1. half-Heusler LiCdN (F-43m): PET-OMAD-S (machine-learned potential) lowest zone-center optical phonon frequency (negative if imaginary) 294.8 cm⁻¹
2. CuAgIrRh (P3m1, No. 156): r2SCAN lowest zone-center optical phonon frequency (negative if imaginary) 54.15 cm⁻¹
3. Zr$_{4}$CAs$_{4}$ (I4/mmm, No. 139), biaxially strained by -3.6% in the (001) plane, cell otherwise fixed: PBEsol lowest zone-center optical phonon frequency (negative if imaginary) -93.70 cm⁻¹
4. antifluorite Li2S (Fm-3m), -1.5% biaxial strain in the (110) plane: PBEsol lowest zone-center optical phonon frequency (negative if imaginary) 339.3 cm⁻¹
5. AlCuRhTi (P4mm, No. 99): MACE-MPA-0 (machine-learned potential) lowest zone-center optical phonon frequency (negative if imaginary) 111.0 cm⁻¹
6. hcp elemental magnesium, (0001)-plane biaxial strain: +0.5%: PBE+D3 lowest zone-center optical phonon frequency (negative if imaginary) 125.7 cm⁻¹
7. white tin (elemental tin), -2.4% strain along the [110] axis, no transverse cell relaxation: GFN1-xTB (tight binding) lowest zone-center optical phonon frequency (negative if imaginary) -53.56 cm⁻¹
8. Al$_{5}$TaNbTi (P4/mmm, No. 123): PBEsol lowest zone-center optical phonon frequency (negative if imaginary) 130.5 cm⁻¹, basal-plane resistivity due to electron-phonon scattering at 300 K 14.42 μΩ cm, c-axis ρ$_{e}$-ph at 300 K 37.15 μΩ cm, electron-phonon mass enhancement parameter λ 0.189, electronic mean free path at T = 300 K 14.11 nm